Simulation summary

1. tetragonal RuCeSi (P4/nmm): r2SCAN density of states at the Fermi energy 1.00 per eV per atom
2. orthorhombic OsCoCe (Imma): r2SCAN mean ε2 over 800–2500 nm (interband only, no Drude term) 57
3. trigonal CoCdBaF₆ (P3̄1c): r²SCAN+U ΔE_hull 52 meV/atom, ρ 4.61 g/cm3
4. Ca2LaPt (Cmcm): r2SCAN μ_0M_s 0.047 T, spin polarization at EF 15 %
5. orthorhombic MnCu₂YSr₂O₇ (Ima2): r²SCAN+U volume per atom 13 A^3/atom
6. cubic AlW₃(100) slab (Pm3̄n), terminated by a half layer of W, with W₂Al beneath: r2SCAN isotropic surface stress f (tensile positive) 2.6 N/m
7. Li4I2BrCl (Pmn21): r²SCAN+rVV10 shifted to the HSE06 gap direct-transition absorption onset at α = 1 × 10⁴ cm⁻¹ 5.70 eV, calculated blueshift of the absorption onset from the bandgap 0.27 eV, direct-transition absorption onset at α = 10 × 10⁴ cm⁻¹ 6.42 eV, α at 589 nm (direct transitions only) 0.00 per μm, ideal solar cell efficiency η (thickness L = 0.5 μm, direct absorption) 0.0 %
8. orthorhombic Au₂LaBa (Pmn2₁): r2SCAN shear modulus G 15.8 GPa, Young's modulus 42.6 GPa, Poisson's ratio (μ) 0.35, ρ 9.17 g/cm3, bulk modulus of elasticity 48.4 GPa, universal elastic anisotropy (AU) 0.07
9. monoclinic Sn₂Pb₃Cd₅Se₄Te₆ (C2): r2SCAN volume per atom 29 A^3/atom
10. orthorhombic Ni₃CoFe(001) slab (Cmcm), 5.2 Å film: HSE06 (remark: doubtful: the cells may be in different spin or electronic states, so their differences needn't come from the stated change) net magnetization 1.5 μB/atom
11. monoclinic Y₂TbNa₃Te₆ (C2/m): r²SCAN+rVV10 conduction-band density-of-states effective mass 1.3 m0, NC (300 K) 3.6e+19 cm^-3, ΔE to next CB 0.32 eV, hole effective mass mp* 0.53 m0, hole DOS effective mass 1.1 m0, valence-band effective DOS at 300 K 2.7e+19 cm^-3
12. trigonal Al₂CaC₂ (P3̄m1), conduction-band electrons: r²SCAN + spin-orbit coupling (remark: The undoped crystal's own electrons and holes change the coefficient by 10 μV/K or more up to 10¹⁸ per cm³ at 900 K, and the second set's often at heavier doping and lower temperature too. Those values hang on the gap, and on giving electrons and holes the same relaxation time. r2SCAN usually makes a gap too narrow. HSE06 gives these bands a gap of 1.59 eV) S (900 K, doping 1e+18 cm⁻³) -631 uV/K, S (900 K, doping 1e+19 cm⁻³) -466 uV/K, S (900 K, doping 1e+20 cm⁻³) -271 uV/K, S (900 K, doping 1e+21 cm⁻³) -101 uV/K
13. Cl (Cmce), at 3 GPa: LDA lowest zone-centre optic mode frequency (negative when imaginary) 41.78 cm^-1
14. amorphous Sn₀.₅₈Zn₀.₄₂Ox: r²SCAN+rVV10 (remark: a learned potential made the glass) mass density 6.37 g/cm3
15. tetragonal GaRhZr₄ (I422): HSE06 lowest zone-centre optic mode frequency (negative when imaginary) 55.58 cm^-1
16. orthorhombic Ir₅V₃ (Amm2): HSE06 density of states N(E) averaged over approximately EF ± 0.4 eV 0.559 states/eV per atom